r2SCAN + spin-orbit coupling predicts that electrons in CaSn2O4 (Imma) has a maximum PF/τ at 300 K of 12 ×10¹⁰ W/(m K² s), a maximum PF/τ at 600 K of 31 ×10¹⁰ W/(m K² s) and a maximum PF/τ at 900 K of 47 ×10¹⁰ W/(m K² s). r2SCAN + spin-orbit coupling predicts that holes in vaterite-type YBO3 (C2/c) has a maximum PF/τ at 300 K of 16 ×10¹⁰ W/(m K² s). r2SCAN + spin-orbit coupling predicts that holes in CaSnO3 (Cmcm, #63) has a maximum PF/τ at 300 K of 33 ×10¹⁰ W/(m K² s), a maximum PF/τ at 600 K of 46 ×10¹⁰ W/(m K² s) and a maximum PF/τ at 900 K of 48 ×10¹⁰ W/(m K² s). r2SCAN + spin-orbit coupling predicts that holes in CuScTe2 (C2/m, #12) (remark: The undoped crystal's own electrons and holes change the coefficient by 10 μV/K or more up to 10¹⁸ per cm³ at 300 K, up to 10¹⁹ at 600 K and up to 10²⁰ at 900 K, and the second set's often at heavier doping and lower temperature too. Those values hang on the gap, and on giving electrons and holes the same relaxation time. r2SCAN usually makes a gap too narrow. HSE06 gives these bands a gap of 0.48 eV) has a maximum power factor divided by relaxation time at 300 K with a Seebeck coefficient magnitude of at least 100 μV/K of 4.2 ×10¹⁰ W/(m K² s) and a maximum power factor divided by relaxation time at 900 K with a Seebeck coefficient magnitude of at least 100 μV/K of 24 ×10¹⁰ W/(m K² s).